Compound & Space group & Case & Functional & Remark & Result \\
\hline
SrPtPb & P213 & +3% biaxial strain in the (001) plane & DFT (LDA) & - & density of electronic states g(E) within roughly 0.4 eV on either side of the Fermi level 0.514 states/eV per atom \\
tetragonal Al₄CuCo₃ & P4/mmm & neutral Cu antisite on the Al site (Cu_Al) (8-fold site), 32-atom cell & MS-B86bl & - & density of electronic states g(E) within roughly 0.4 eV on either side of the Fermi level 0.368 states/eV per atom \\
tetragonal GaNi₂O₄ & I4₁/amd & Co incorporated on the Ni sublattice (Co_Ni), 1 in 8 & DFT (PBEsol) & - & density of electronic states g(E) within roughly 0.4 eV on either side of the Fermi level 0.438 states/eV per atom; spin polarization near the Fermi level 73.04 %; total spin moment per cell 11 μ_B; largest local spin magnetic moment μ_spin 1.278 μ_B \\
orthorhombic Cd₄SSeTe₂ & Pmmm & - & DFT (r2SCAN) & - & density of electronic states g(E) within roughly 0.4 eV on either side of the Fermi level 0.282 states/eV per atom \\
tetragonal ZnCu₃Ca₂Ge₄ & P4̄m2 & neutral vacant Ca site (Va_Ca), 30-atom cell & DFT (r2SCAN) & - & density of electronic states g(E) within roughly 0.4 eV on either side of the Fermi level 0.345 states/eV per atom \\
trigonal Ti₃Te₅Se & P31m & - & MVS & - & density of electronic states g(E) within roughly 0.4 eV on either side of the Fermi level 0.424 states/eV per atom \\
diamond cubic tin & - & - & DFT (LDA) & - & density of electronic states g(E) within roughly 0.4 eV on either side of the Fermi level 0.090 states/eV per atom \\
orthorhombic AlZn₂PdPt₂Ti₃ & Amm2 & Mn incorporated on the Ti sublattice (Mn_Ti) (site 1 of 2), 16.7% Mn & DFT (PBEsol) & - & density of electronic states g(E) within roughly 0.4 eV on either side of the Fermi level 0.658 states/eV per atom; spin polarization near the Fermi level 6.39 %; total spin moment per cell 2.217 μ_B; largest local spin magnetic moment μ_spin 3.194 μ_B \\
tetragonal Cu₂NiMn & I4̄m2 & - & DFT (PBEsol) & - & density of electronic states g(E) within roughly 0.4 eV on either side of the Fermi level 0.479 states/eV per atom; spin polarization near the Fermi level 0.18 %; largest local spin magnetic moment μ_spin 3.361 μ_B \\
tetragonal AgBa₅ & P4/mmm & - & hybrid DFT (HSE06) & - & density of electronic states g(E) within roughly 0.4 eV on either side of the Fermi level 1.188 states/eV per atom \\
HfTi4C5 & I4/m & Ta substituting for Ti, 1 in 12 & DFT (LDA) & - & density of electronic states g(E) within roughly 0.4 eV on either side of the Fermi level 0.189 states/eV per atom \\
hexagonal Co₆CaSb₄ & P6̄m2 & neutral vacant Co site (Va_Co) (11-fold site), 33-atom cell & hybrid DFT (HSE06) & - & density of electronic states g(E) within roughly 0.4 eV on either side of the Fermi level 0.212 states/eV per atom; spin polarization near the Fermi level 41.73 %; total spin moment per cell 27 μ_B; largest local spin magnetic moment μ_spin 1.922 μ_B \\
tetragonal Pd₄Co & I4/m & spins alternating (101) planes & DFT (r2SCAN) & - & density of electronic states g(E) within roughly 0.4 eV on either side of the Fermi level 1.462 states/eV per atom; largest local spin magnetic moment μ_spin 2.312 μ_B \\
orthorhombic Ag₄Sr₂SbAs₃ & C222 & - & DFT (r2SCAN) & - & density of electronic states g(E) within roughly 0.4 eV on either side of the Fermi level 0.236 states/eV per atom \\
cubic AlCuPdRh & F4̄3m & - & optB86b-vdW & - & density of electronic states g(E) within roughly 0.4 eV on either side of the Fermi level 0.363 states/eV per atom \\
cubic cadmium oxide (CdO) & Fm3̄m & Ta incorporated on the Cd sublattice (Ta_Cd), 1 in 16 & hybrid DFT (HSE06) & - & density of electronic states g(E) within roughly 0.4 eV on either side of the Fermi level 0.073 states/eV per atom \\
monoclinic Mo₆WCo & C2/m & - & rev-vdW-DF2 & not the ground state & density of electronic states g(E) within roughly 0.4 eV on either side of the Fermi level 0.879 states/eV per atom; spin polarization near the Fermi level -10.54 %; largest local spin magnetic moment μ_spin 1.362 μ_B \\
tetragonal Rh₄La₂Ge₃Si & P4̄m2 & Ag incorporated on the Rh sublattice (Ag_Rh) (site 1 of 3), 1 in 16 & WC & - & density of electronic states g(E) within roughly 0.4 eV on either side of the Fermi level 0.649 states/eV per atom \\
monoclinic Sn₃CuAu₂ & P2₁/m & Pt incorporated on the Cu sublattice (Pt_Cu), 1 in 4 & optPBE-vdW & - & density of electronic states g(E) within roughly 0.4 eV on either side of the Fermi level 0.350 states/eV per atom \\
Y2Pt4Al3Sn & C222 & Co substituting for Pt (site 1 of 3), 1 in 12 & DFT (r2SCAN) & - & density of electronic states g(E) within roughly 0.4 eV on either side of the Fermi level 0.442 states/eV per atom \\
monoclinic Pt₂IrLa₃ & C2/m & Ni incorporated on the Pt sublattice (Ni_Pt) (site 1 of 2), 1 in 12 & r²SCAN+rVV10 & - & density of electronic states g(E) within roughly 0.4 eV on either side of the Fermi level 0.588 states/eV per atom \\
beta-dichromium nitride & - & Ti incorporated on the Cr sublattice (Ti_Cr), 1 in 18 & OFR2 & - & density of electronic states g(E) within roughly 0.4 eV on either side of the Fermi level 1.055 states/eV per atom \\
hexagonal BiCu₂Ba₂As & P6̄m2 & - & DFT (LDA) & - & density of electronic states g(E) within roughly 0.4 eV on either side of the Fermi level 0.237 states/eV per atom \\
WAl5 & P6322 & Au substituting for Al (site 1 of 3), 1 in 30 & r²SCAN+SOC & - & density of electronic states g(E) within roughly 0.4 eV on either side of the Fermi level 0.266 states/eV per atom \\
rock salt indium arsenide & - & neutral Au at an interstitial site (Auᵢ), 32-atom cell & DFT (r2SCAN) & - & density of electronic states g(E) within roughly 0.4 eV on either side of the Fermi level 0.439 states/eV per atom \\
trigonal carbon diselenide (CSe₂) & P3̄m1 & - & DFT (r2SCAN) & - & density of electronic states g(E) within roughly 0.4 eV on either side of the Fermi level 0.537 states/eV per atom \\
orthorhombic AlPt₃Ca₂Si₄ & C222 & Ni incorporated on the Pt sublattice (Ni_Pt) (4-fold site), 1 in 9 & OFR2 & - & density of electronic states g(E) within roughly 0.4 eV on either side of the Fermi level 0.369 states/eV per atom \\
monoclinic Zn₅AgCa₂ & P2₁/m & neutral native Ag interstitial (Agᵢ), 32-atom cell & hybrid DFT (HSE06) & - & density of electronic states g(E) within roughly 0.4 eV on either side of the Fermi level 0.384 states/eV per atom \\
orthorhombic Al₅Co₆Nb & Cmmm & - & DFT (r2SCAN) & - & density of electronic states g(E) within roughly 0.4 eV on either side of the Fermi level 0.409 states/eV per atom; spin polarization near the Fermi level 44.52 %; largest local spin magnetic moment μ_spin 0.648 μ_B \\
Ga3B15P16O2 & Cm & close pair & BEEF-vdW & - & density of electronic states g(E) within roughly 0.4 eV on either side of the Fermi level 0.044 states/eV per atom \\
tetragonal Al₄PdSi & I4₁/amd & - & DFT (r2SCAN) & - & density of electronic states g(E) within roughly 0.4 eV on either side of the Fermi level 0.250 states/eV per atom \\
orthorhombic Ga₃AlN₂PSb & Imm2 & - & hybrid DFT (HSE06) & - & density of electronic states g(E) within roughly 0.4 eV on either side of the Fermi level 0.104 states/eV per atom \\